We ran SevenNet-0 (machine-learned potential) on NaLiH4O2Cl2 (space group Cmcm, no. 63) and found that its unit cell volume is 522.2 Å³ and its number of formula units Z is 4. We ran DFT-r2SCAN on MgHf6Zr (space group Amm2) and found that its unit cell volume (16 atoms) is 357.1 Å³. We ran r²SCAN+rVV10 on Na2ClBr (space group P-4m2, no. 115) and found that its unit cell volume is 125.7 Å³, its number of atoms in the cell is 4 and its volume per atom is 31.42 Å³. When LaNiGe3 (space group Cmmm, no. 65) is calculated with DFT-r2SCAN, the unit cell volume is 387.8 Å³, the number of formula units Z is 4 and the volume per atom is 19.39 Å³. When Mg3Zn5Pt4O16 (space group Cm, no. 8) is calculated with DFT-HSE06, the unit cell volume (112 atoms) is 1239 Å³ and the volume per atom is 11.06 Å³. We ran DFT-r2SCAN on HfNi6Sb (space group P4/mmm, no. 123) and found that its unit cell volume is 100.6 Å³, its number of formula units Z is 1 and its volume per atom is 12.58 Å³. We ran MACE-MPA-0 (machine-learned potential) on PtNi2Al (space group I-4m2, no. 119) and found that its volume of the unit cell is 101.0 Å³ and its number of formula units Z is 2. We ran DFT-r2SCAN on aluminum phosphate (AlPO4) (space group Pnma, no. 62) and found that its volume of the unit cell is 237.4 Å³, its number of formula units Z is 4 and its volume per atom is 9.890 Å³.